Simulation summary

tetragonal Zn4SSeTe2 in I-42m, no. 121 by DFT-PBEsol → unit-cell volume (16 atoms) 386.8 Å³, volume per atom 24.18 Å³
orthorhombic CaV2O4 in Cmcm, no. 63 by DFT-HSE06 (remark: not the ground state; doubtful) → unit-cell volume (Z = 4) 279.3 Å³
cubic perovskite BaZrO3 by PBEsol+U → unit-cell volume (Z = 1) 73.07 Å³
Ti12Zn2TlSn in P-6m2 by DFT-r2SCAN → unit-cell volume (Z = 1) 274.2 Å³
tetragonal ZrAg5 in P4/mmm, no. 123 by PET-OMAD-S (machine-learned potential) → unit-cell volume (Z = 1) 104.4 Å³
orthorhombic SrAl2HfO6 in Imm2, no. 44 by DFT-PBEsol → unit-cell volume 205.1 Å³, number of formula units Z 2
Sb3Se3O2 in I4/mmm by r2SCAN+D3(BJ) → unit-cell volume 664.8 Å³, number of formula units Z 4
orthorhombic Nb6MoRu in Cmmm, no. 65 by DFT-r2SCAN → unit-cell volume (Z = 2) 272.8 Å³